Simulation summary

Within r2SCAN, TiCu$_4$Zn [Pmmm, orthorhombic] is found to have a volume of the conventional unit cell of 75.60 Å³, a number of atoms in the cell of 6 and a volume per atom of 12.60 Å³.
Within PBE, dysprosium aluminate [Pnma, orthorhombic] is found to have a volume of the conventional unit cell (20 atoms) of 208.8 Å³.
WRu2Ni [I4/mmm] was studied in r2SCAN, where its volume of the conventional unit cell equals 107.3 Å³ and its number of atoms in the cell equals 8.
Within rVV10, FeSnPb2O6 [R3] (remark: doubtful) is found to have a volume of the conventional unit cell (hexagonal axes, Z = 3) of 462.0 Å³ and a volume per atom of 15.40 Å³.
LiScB2C2 [P-3m1] was studied in r2SCAN, where its volume of the conventional unit cell (Z = 1) equals 50.16 Å³ and its volume per atom equals 8.360 Å³.
zinc-blende beryllium telluride was studied in r2SCAN, where its volume of the conventional unit cell equals 181.1 Å³, its number of atoms in the cell equals 8 and its volume per atom equals 22.64 Å³.
Within PBEsol, VCoB [P-62m] is found to have a volume of the conventional unit cell of 83.07 Å³, a number of atoms in the cell of 9 and a volume per atom of 9.230 Å³.
RbVO2 [I-42d] was studied in r2SCAN+U, where its volume of the conventional unit cell (Z = 4) equals 272.0 Å³ and its volume per atom equals 17.00 Å³.
Co$_2$PtNi$_2$Al$_5$ [P4/mmm, tetragonal] was studied in r2SCAN, where its volume of the conventional unit cell equals 120.6 Å³ and its number of formula units Z equals 1.
Within r2SCAN+rVV10, thallium antimony telluride [R$\bar{3}$m, rhombohedral] is found to have a volume of the conventional unit cell (hexagonal axes, Z = 3) of 401.3 Å³ and a volume per atom of 33.44 Å³.
Within PBEsol, BaNCSCl [P2$_1$/m, monoclinic] is found to have a volume of the conventional unit cell of 226.3 Å³ and a number of atoms in the cell of 10.
Within rVV10, orthorhombic silicon diphosphide [Pnma, orthorhombic] is found to have a volume of the conventional unit cell (Z = 8) of 505.6 Å³.
bct indium was studied in PET-OMat-S (machine-learned potential), where its volume of the conventional unit cell equals 55.02 Å³ and its number of atoms in the cell equals 2.
Mg3TiCo4 [P4/mmm] was studied in r2SCAN, where its volume of the conventional unit cell equals 104.1 Å³ and its number of atoms in the cell equals 8.
LuAlC [Cmcm, orthorhombic] was studied in PET-MAD-S 1.6 (machine-learned potential), where its volume of the conventional unit cell (12 atoms) equals 182.2 Å³ and its volume per atom equals 15.19 Å³.
Within r2SCAN, In5Al2As4P3 [R3m] is found to have a volume of the conventional unit cell (hexagonal axes) of 1077 Å³ and a number of formula units Z of 3.